First-principles data

Ge3AsO4F3 in P1 by SevenNet-0 (machine-learned potential) (remark: doubtful: it relaxed to a cell whose proportions differ from the given one's by over 8%) => unit cell volume 210.4 Å³, number of atoms in the cell 11
PrFe2B2 in I4/mmm by r2SCAN+rVV10 => unit cell volume 131.4 Å³, number of atoms in the cell 10
Y3PdAg2Al3 in P-62m by r2SCAN meta-GGA => unit cell volume 187.8 Å³, number of formula units Z 1
Li2CaThTe4 in P2/m by PET-OMat-S (machine-learned potential) => unit cell volume 242.9 Å³, number of formula units Z 1
Zr2W in Cmmm by GGA-PBEsol => unit cell volume (Z = 4) 232.0 Å³, volume per atom 19.34 Å³
Sr(VO)2(PO4)2 in Fdd2 by r2SCAN+U => unit cell volume 1380 Å³, number of atoms in the cell 120, volume per atom 11.50 Å³
defect chalcopyrite HgGa2S4 in I-4 by DFT-LDA => unit cell volume 302.1 Å³, number of atoms in the cell 14
CaZn3O4 in P3m1 by SevenNet-l3i5 (machine-learned potential) => unit cell volume 218.6 Å³, number of atoms in the cell 16, volume per atom 13.67 Å³
Al2B3As3Sb2 in Imm2 by PET-OMat-S (machine-learned potential) => unit cell volume (20 atoms) 390.9 Å³, volume per atom 19.55 Å³
CdBe4Te5 in I-4m2 by r2SCAN+rVV10 => unit cell volume (Z = 2) 494.6 Å³
InSbS4 in P2/m by optB86b-vdW => unit cell volume (Z = 1) 137.3 Å³, volume per atom 22.88 Å³
Ag5In3Sb4 in Pmm2 by GGA-PBE => unit cell volume 294.7 Å³, number of atoms in the cell 12, volume per atom 24.56 Å³